| Crystal | Symmetry | System | Theory | a-axis κ$_{ph}$ within one 100 nm crystallite [W/mK] | Lattice thermal conductivity along the b axis within a single 100 nm grain [W/mK] | κ$_{L}$ along c in a single 100 nm grain [W/mK] |
|---|---|---|---|---|---|---|
| K$_{6}$CoSe$_{4}$ | P6$_{3}$mc | 300 K | r2SCAN+rVV10 | 0.79 | 0.79 | 0.88 |
| AgPtTeO$_{6}$ | C2/c | 600 K | r2SCAN | 4.6 | 4.2 | 1.4 |